(112̄0)-oriented Ni₂IrLa surface (R3m, #160), 6.3 Å film / rMS-RPBEl / work function 3.5 eV
(010)-oriented Rh₅Cr surface (Cmmm, #65), 11.2 Å film / DFT-PBEsol / work function 5.0 eV
IrB, (11-20) film, about 14 Å thick / DFT (LDA) / work function 5.3 eV
(101)-oriented In₆Y₁₁Ge₄ surface (I4/mmm, #139), terminated by Y over 2 In / DFT (r2SCAN) / work function 3.9 eV
(102̄)-oriented V₃CuO₈ surface (P1̄, #2), terminated by O over O / DFT (r2SCAN) / work function 6.4 eV
(100)-oriented NiCoSrP₂ surface (I4̄m2, #119), 3.8 Å film / DFT-PBEsol / work function 4.7 eV
(215)-oriented Mg₂Li₃Si₅ surface (P4/mmm, #123) / DFT (r2SCAN) / work function 3.5 eV
(001)-oriented HfGa2-type Al₂Ti surface / DFT (r2SCAN) / work function 4.3 eV
(100)-oriented InEu₂ surface (Pnma, #62), terminated by Eu over In / DFT (r2SCAN) / work function 2.8 eV
(110)-oriented In₂Sc₅Te₂ surface (Cmce, #64), terminated by Sc over In / DFT (r2SCAN) / work function 3.6 eV
(100)-oriented NiScC₂ surface (P4/nmm, #129), 10.0 Å film / hybrid DFT (HSE06) / work function 3.5 eV
(0001)-oriented CuTi₅Sb₃ surface (P6₃/mcm, #193), terminated by a half layer of Ti₂Cu over Ti₃Sb₃ / DFT (r2SCAN) / work function 3.5 eV